DFT results

At the the Bethe-Salpeter equation (on r2SCAN's bands) level, PbCl2-type tin(II) chloride shows an E_b^BSE (lowest singlet exciton) of 0.519 eV, an energy separation from S_1 to the first bright excitonic state of 106 meV, a total oscillator strength density of the lowest-lying bright exciton of 1.24 per nm³ and a singlet–triplet exchange splitting of the lowest exciton of 395.5 meV.
At the the Bethe-Salpeter equation (on r2SCAN's bands) level, corundum-type Mg4Ta2O9 in #165 (gap: G0W0) shows an E_b^BSE (lowest singlet exciton) of 1.221 eV, an energy of the first non-dark singlet exciton relative to the lowest singlet of 24 meV and a singlet–triplet exchange splitting of the lowest exciton of 149.6 meV.